First-principles data

Crystal, Symmetry, Case, Method, Remark, Result
monoclinic Zr2PtP, P21/m, -, r2SCAN meta-GGA, -, real part of the dielectric constant at a wavelength of 633 nm 5.6; Im(ε) at 633 nm 16
Cs2Rb2HgSb2, R-3m, +1% biaxial strain in the (0001) plane, HSE06 hybrid DFT, -, computed minimum direct energy gap 1.400 eV; hole conductivity effective mass (directional harmonic mean) 1.233 mₑ; energy relative to the unstrained structure 0.693 meV per atom; average in-plane stress (tensile positive) 0.206 GPa
monoclinic K3Tl2AgCl6, C2/m, -, r2SCAN+rVV10, -, V/N 29.1 Å³ per atom
tetragonal CrPd9Cu2, P4/mmm, "point defect Vac_Pd⁰ (site 3 of 4), periodic cell with 48 atoms", r2SCAN meta-GGA, not the ground state, DOS within ~0.4 eV of EF 1.037 states/eV per atom; spin polarization P close to the Fermi level 25.78 %; net μ_spin per cell 11.05 Bohr magnetons; maximum local spin moment 3.383 Bohr magnetons
rhombohedral Pu2Os3Si, R-3m, -, r2SCAN meta-GGA, -, N(EF) with SOC 1.24 per eV per atom
orthorhombic W2IrRh3Al2, Cmcm, -, r2SCAN meta-GGA, -, DOS within ~0.4 eV of EF 0.319 states/eV per atom; total energy with respect to the I4mm-ordered phase -0.888 meV per atom
tetragonal PdPt9Sb2, P4/mmm, -, r2SCAN meta-GGA, -, real part of the dielectric constant at a wavelength of 633 nm -4.8; Im(ε) at 633 nm 27
monoclinic La3Mg7Sn4, C2/m, -, r2SCAN meta-GGA, -, dNN(Mg–Sn) 2.86 angstrom; dNN(La–Sn) 3.40 angstrom
cubic Zr6Pd7Al16, Fm-3m, -, r2SCAN meta-GGA, -, average on-site force constant of Zr 147 N/m; average on-site force constant of Pd 144 N/m; average on-site force constant of Al 133 N/m
orthorhombic ordered Sr0.25Ca0.75Te, Cmmm, hole carriers, HSE06 with spin–orbit coupling, -, maximum power factor divided by relaxation time at room temperature 5.0 ×10¹⁰ W/(m K² s); maximum power factor divided by relaxation time at 600 K 13 ×10¹⁰ W/(m K² s); maximum power factor divided by relaxation time at 900 K 24 ×10¹⁰ W/(m K² s)
orthorhombic CaLaCuGe3, Fmmm, -, r2SCAN meta-GGA, -, average atomic basin volume of calcium from Bader analysis 14.6 Å³; average atomic basin volume of lanthanum from Bader analysis 23.2 Å³; average atomic basin volume of copper from Bader analysis 19.1 Å³; average atomic basin volume of germanium from Bader analysis 25.1 Å³
monoclinic Ti4Nb2Al3C3, C2/c, -, r2SCAN meta-GGA, -, n(C 2p) per atom summed over filled states 3.3; occupied C 2p band center relative to the Fermi level -3.83 eV